r2SCAN meta-GGA gives ZnCuLa (No. 62) a distance to the convex hull of 7 meV atom⁻¹, an atomization energy per atom of 3.39 eV/atom, a Fermi-level density of states of 0.57 per eV per atom, a bare Sommerfeld coefficient of 4.02 mJ/(mol K²) and a crystallographic density D$_x$ of 7.12 g/cc.
r2SCAN meta-GGA gives ScMgZnAl (Pmmm) a distance to the convex hull of 71 meV atom⁻¹, an atomization energy per atom of 3.00 eV/atom, a Fermi-level density of states of 0.34 per eV per atom, a bare Sommerfeld coefficient of 3.16 mJ/(mol K²) and a crystallographic density D$_x$ of 3.65 g/cc.
r2SCAN meta-GGA predicts that Cu$_5$Y (No. 216) has a distance to the convex hull of 26 meV atom⁻¹, an atomization energy per atom of 4.10 eV/atom, a Fermi-level density of states of 0.57 per eV per atom, a bare Sommerfeld coefficient of 8.04 mJ/(mol K²) and a crystallographic density D$_x$ of 7.95 g/cc.
r2SCAN meta-GGA predicts that δ-TaN (Fm-3m) has a distance to the convex hull of 397 meV atom⁻¹, an atomization energy per atom of 7.33 eV/atom, a Fermi-level density of states of 0.37 per eV per atom, a bare Sommerfeld coefficient of 1.72 mJ/(mol K²), a crystallographic density D$_x$ of 15.24 g/cc and a ΔE$_f$ with SOC of -0.951 eV/atom. As measured, TaN (Fm-3m) has a density of 15.6 g/cm³ (δ, fcc). As measured, TaN (hexagonal) has a formation enthalpy of -251 kJ/mol (298 K). As measured, TaN (hexagonal, P-62m) has a cohesive energy of 7.8 eV per atom (atomization enthalpy at 298 K, thermochemical cycle).
r2SCAN+U gives Mn$_3$CuLa$_4$O$_{12}$ (No. 2) a distance to the convex hull of 0.0 meV atom⁻¹, a Fermi-level density of states of 0.11 per eV per atom, a bare Sommerfeld coefficient of 5.2 mJ/(mol K²) and a crystallographic density D$_x$ of 6.81 g/cc.
r2SCAN meta-GGA predicts that Al$_2$Pd$_5$La (No. 71) has a distance to the convex hull of 97 meV atom⁻¹, an atomization energy per atom of 4.76 eV/atom, a Fermi-level density of states of 0.48 per eV per atom, a bare Sommerfeld coefficient of 9.04 mJ/(mol K²) and a crystallographic density D$_x$ of 8.54 g/cc.
r2SCAN meta-GGA predicts that Ni15Cu4Ge (P4/mmm) has a distance to the convex hull of 51 meV atom⁻¹, an atomization energy per atom of 4.46 eV/atom, a Fermi-level density of states of 0.74 per eV per atom, a bare Sommerfeld coefficient of 34.8 mJ/(mol K²) and a crystallographic density D$_x$ of 9.31 g/cc.
r2SCAN meta-GGA predicts that BaMgRhZn2 (P4/mmm) has a distance to the convex hull of 48 meV atom⁻¹, an atomization energy per atom of 2.76 eV/atom, a Fermi-level density of states of 0.56 per eV per atom, a bare Sommerfeld coefficient of 6.55 mJ/(mol K²) and a crystallographic density D$_x$ of 5.47 g/cc.
r2SCAN+rVV10 gives BiSn$_3$As$_4$ (No. 65) a distance to the convex hull of 29 meV atom⁻¹, an atomization energy per atom of 3.20 eV/atom, a Fermi-level density of states of 0.36 per eV per atom, a bare Sommerfeld coefficient of 6.80 mJ/(mol K²), a crystallographic density D$_x$ of 7.41 g/cc and a ΔE$_f$ with SOC of -0.033 eV/atom.
r2SCAN meta-GGA gives Ga₄HoNi (Cmcm) a distance to the convex hull of 0.0 meV atom⁻¹, a Fermi-level density of states of 0.29 per eV per atom, a bare Sommerfeld coefficient of 4.08 mJ/(mol K²) and a crystallographic density D$_x$ of 8.38 g/cc.
r2SCAN+rVV10 predicts that NbMn$_2$Se$_6$ (No. 12) has a distance to the convex hull of 43 meV atom⁻¹, an atomization energy per atom of 4.07 eV/atom, a Fermi-level density of states of 0.34 per eV per atom, a bare Sommerfeld coefficient of 7.20 mJ/(mol K²) and a crystallographic density D$_x$ of 5.72 g/cc.
r2SCAN meta-GGA predicts that Co$_{16}$TiY$_2$ (No. 160) has a distance to the convex hull of 0.0 meV atom⁻¹, an atomization energy per atom of 4.77 eV/atom, a Fermi-level density of states of 0.84 per eV per atom, a bare Sommerfeld coefficient of 37.8 mJ/(mol K²) and a crystallographic density D$_x$ of 7.96 g/cc.
r2SCAN meta-GGA predicts that InPtAg$_2$ (No. 123) has a distance to the convex hull of 96 meV atom⁻¹, an atomization energy per atom of 3.67 eV/atom, a Fermi-level density of states of 0.34 per eV per atom, a bare Sommerfeld coefficient of 3.16 mJ/(mol K²), a crystallographic density D$_x$ of 12.52 g/cc and a ΔE$_f$ with SOC of -0.197 eV/atom.
r2SCAN+rVV10 gives AuF (P21/m) a distance to the convex hull of 36 meV atom⁻¹, an atomization energy per atom of 3.10 eV/atom, a Fermi-level density of states of 0.06 per eV per atom, a bare Sommerfeld coefficient of 0.26 mJ/(mol K²), a crystallographic density D$_x$ of 12.27 g/cc and a ΔE$_f$ with SOC of -0.749 eV/atom.
r2SCAN meta-GGA gives SnNi$_8$Sc$_3$ (No. 156) a distance to the convex hull of 23 meV atom⁻¹, an atomization energy per atom of 4.80 eV/atom, a Fermi-level density of states of 0.66 per eV per atom, a bare Sommerfeld coefficient of 18.6 mJ/(mol K²), a crystallographic density D$_x$ of 7.46 g/cc and a ΔE$_f$ with SOC of -0.424 eV/atom.
r2SCAN meta-GGA predicts that Ga$_2$Pd$_2$Ir (No. 65) has a distance to the convex hull of 83 meV atom⁻¹, an atomization energy per atom of 4.68 eV/atom, a Fermi-level density of states of 0.16 per eV per atom, a bare Sommerfeld coefficient of 1.90 mJ/(mol K²), a crystallographic density D$_x$ of 12.27 g/cc and a ΔE$_f$ with SOC of -0.466 eV/atom.
r2SCAN meta-GGA predicts that Pd$_3$Ca$_2$P$_4$ (No. 139) has a distance to the convex hull of 150 meV atom⁻¹, an atomization energy per atom of 4.13 eV/atom, a Fermi-level density of states of 0.37 per eV per atom, a bare Sommerfeld coefficient of 7.74 mJ/(mol K²) and a crystallographic density D$_x$ of 5.32 g/cc.
r2SCAN meta-GGA gives Zn$_4$Sr$_3$Ge$_4$ (No. 71) a distance to the convex hull of 64 meV atom⁻¹, an atomization energy per atom of 2.91 eV/atom, a Fermi-level density of states of 0.19 per eV per atom, a bare Sommerfeld coefficient of 4.8 mJ/(mol K²) and a crystallographic density D$_x$ of 5.73 g/cc.
r2SCAN meta-GGA gives InPt$_2$Tb (No. 194) (remark: 4f levels left out) a distance to the convex hull of 0.0 meV atom⁻¹, a Fermi-level density of states of 0.50 per eV per atom, a bare Sommerfeld coefficient of 4.76 mJ/(mol K²), a crystallographic density D$_x$ of 13.63 g/cc and a ΔE$_f$ with SOC of -1.065 eV/atom.
r2SCAN meta-GGA gives Cr$_3$NiNa$_4$Se$_8$ (No. 166) a distance to the convex hull of 21 meV atom⁻¹, an atomization energy per atom of 3.46 eV/atom, a Fermi-level density of states of 0.13 per eV per atom, a bare Sommerfeld coefficient of 4.8 mJ/(mol K²) and a crystallographic density D$_x$ of 4.76 g/cc.
r2SCAN meta-GGA predicts that Nb2Fe3Si (P63/mmc) has a distance to the convex hull of 0.0 meV atom⁻¹, an atomization energy per atom of 5.60 eV/atom, a Fermi-level density of states of 0.94 per eV per atom, a bare Sommerfeld coefficient of 13.26 mJ/(mol K²) and a crystallographic density D$_x$ of 7.89 g/cc.
r2SCAN meta-GGA predicts that TaV5C3 (C2/m) has a distance to the convex hull of 109 meV atom⁻¹, an atomization energy per atom of 6.50 eV/atom, a Fermi-level density of states of 0.65 per eV per atom, a bare Sommerfeld coefficient of 13.68 mJ/(mol K²), a crystallographic density D$_x$ of 7.52 g/cc and a ΔE$_f$ with SOC of -0.485 eV/atom.
r2SCAN+rVV10 predicts that RbN$_2$H$_6$S (No. 15) has a distance to the convex hull of 57 meV atom⁻¹, an atomization energy per atom of 3.22 eV/atom, a Fermi-level density of states of 0.01 per eV per atom, a bare Sommerfeld coefficient of 0.2 mJ/(mol K²) and a crystallographic density D$_x$ of 2.08 g/cc.
r2SCAN meta-GGA predicts that Rh$_3$Mn (No. 59) has a distance to the convex hull of 31 meV atom⁻¹, an atomization energy per atom of 5.08 eV/atom, a Fermi-level density of states of 1.25 per eV per atom, a bare Sommerfeld coefficient of 11.84 mJ/(mol K²) and a crystallographic density D$_x$ of 10.97 g/cc.